- cubic Ti3In(1 1 0) slab [Fm-3m], 9.3 Å film: PBEsol+DMFT electronic specific heat coefficient 21.580 mJ/(mol K²)
- Hf5MoCo4 [P4/mmm], +4.5% shear strain between [100] and [001]: PBEsol+DMFT electronic specific heat coefficient 43.10 mJ/(mol K²)